Computed values

formula; space group; functional; result
AuIn₃Sn₂S₈; R3m, no. 160; r2SCAN meta-GGA; "interband ε_2 at 0.5 eV 0.28; interband ε_2 at 0.75 eV 0.50; interband ε_2 at 1 eV 7.5; interband ε_2 at 1.25 eV 6.0; interband ε_2 at 1.5 eV 2.9; interband ε_2 at 2 eV 4.8"
Ba2Pd3; Cmce; r2SCAN meta-GGA; "interband ε_2 at 0.5 eV 24; interband ε_2 at 0.75 eV 19; interband ε_2 at 1 eV 17; interband ε_2 at 1.25 eV 16; interband ε_2 at 1.5 eV 16; interband ε_2 at 2 eV 13"
Ca₂NiCu₃; P6₃/mmc, no. 194; r2SCAN meta-GGA; "interband ε_2 at 3 eV 7.9; interband ε_2 at 5 eV 4.0"
FePd₃; P6₃/mmc, no. 194; r2SCAN meta-GGA; "interband ε_2 at 0.5 eV 41; interband ε_2 at 0.75 eV 38; interband ε_2 at 1 eV 44; interband ε_2 at 1.25 eV 40; interband ε_2 at 1.5 eV 41; interband ε_2 at 2 eV 33"
Ti₂Fe₃Sn; P6₃/mmc, no. 194; r2SCAN meta-GGA; "interband ε_2 at 0.5 eV 70; interband ε_2 at 0.75 eV 61; interband ε_2 at 1 eV 48; interband ε_2 at 1.25 eV 37; interband ε_2 at 1.5 eV 31; interband ε_2 at 2 eV 22"
La5Ge2P2; Cmce; r2SCAN+rVV10; "interband ε_2 at 3 eV 13; interband ε_2 at 5 eV 8.8"
V₂WRu₃; P4/mmm, no. 123; r2SCAN meta-GGA; "interband ε_2 at 3 eV 33; interband ε_2 at 5 eV 14"
Mg6Zn5Al; Cmmm; r2SCAN meta-GGA; "interband ε_2 at 3 eV 7.5; interband ε_2 at 5 eV 1.2"
V₃Mo₇; C2/m, no. 12; r2SCAN meta-GGA; "interband ε_2 at 0.5 eV 54; interband ε_2 at 0.75 eV 38; interband ε_2 at 1 eV 40; interband ε_2 at 1.25 eV 39; interband ε_2 at 1.5 eV 35; interband ε_2 at 2 eV 28"
RhPdSi; F4̄3m, no. 216; r2SCAN meta-GGA; "interband ε_2 at 0.5 eV 13; interband ε_2 at 0.75 eV 13; interband ε_2 at 1 eV 15; interband ε_2 at 1.25 eV 17; interband ε_2 at 1.5 eV 20; interband ε_2 at 2 eV 19"
yttrium hypocarbide electride; -; r2SCAN+rVV10; "interband ε_2 at 3 eV 6.5; interband ε_2 at 5 eV 4.6"
Na₃AuIn₂; Fd3̄m, no. 227; r2SCAN meta-GGA; "interband ε_2 at 0.5 eV 66; interband ε_2 at 0.75 eV 48; interband ε_2 at 1 eV 46; interband ε_2 at 1.25 eV 25; interband ε_2 at 1.5 eV 21; interband ε_2 at 2 eV 13"
TiW₅; Cmmm, no. 65; r2SCAN meta-GGA; "interband ε_2 at 0.5 eV 66; interband ε_2 at 0.75 eV 44; interband ε_2 at 1 eV 34; interband ε_2 at 1.25 eV 33; interband ε_2 at 1.5 eV 32; interband ε_2 at 2 eV 23"
MgCoGe; P4/nmm, no. 129; r2SCAN meta-GGA; "interband ε_2 at 3 eV 8.6; interband ε_2 at 5 eV 7.5"
MgPt₈In₂; Immm, no. 71; r2SCAN meta-GGA; "interband ε_2 at 3 eV 13; interband ε_2 at 5 eV 5.9"
Y₂NiAuAl₆; P4mm, no. 99; r2SCAN meta-GGA; "interband ε_2 at 0.5 eV 35; interband ε_2 at 0.75 eV 53; interband ε_2 at 1 eV 24; interband ε_2 at 1.25 eV 23; interband ε_2 at 1.5 eV 27; interband ε_2 at 2 eV 23"
Ba₂MgGa₄Sn₃; P4̄m2, no. 115; r2SCAN meta-GGA; "interband ε_2 at 0.5 eV 45; interband ε_2 at 0.75 eV 38; interband ε_2 at 1 eV 32; interband ε_2 at 1.25 eV 29; interband ε_2 at 1.5 eV 28; interband ε_2 at 2 eV 23"
Sc₂AuAl; P4/mmm, no. 123; r2SCAN meta-GGA; "interband ε_2 at 3 eV 9.3; interband ε_2 at 5 eV 8.2"
La₂Y₂Rh₃; I2₁3, no. 199; r2SCAN meta-GGA; "interband ε_2 at 3 eV 18; interband ε_2 at 5 eV 6.7"
TiTa₅Ir₂; P4̄m2, no. 115; r2SCAN meta-GGA; "interband ε_2 at 0.5 eV 72; interband ε_2 at 0.75 eV 56; interband ε_2 at 1 eV 51; interband ε_2 at 1.25 eV 37; interband ε_2 at 1.5 eV 39; interband ε_2 at 2 eV 39"
La₂Zn₂In₃; Cmcm, no. 63; r2SCAN meta-GGA; "interband ε_2 at 3 eV 11; interband ε_2 at 5 eV 7.4"
YZrW₄; F4̄3m, no. 216; r2SCAN meta-GGA; "interband ε_2 at 3 eV 17; interband ε_2 at 5 eV 10"
Sc₃Pt₇Si₄; C2/m, no. 12; r2SCAN meta-GGA; "interband ε_2 at 3 eV 15; interband ε_2 at 5 eV 9.0"
SrYGa₃; Cmcm, no. 63; r2SCAN meta-GGA; "interband ε_2 at 3 eV 11; interband ε_2 at 5 eV 7.3"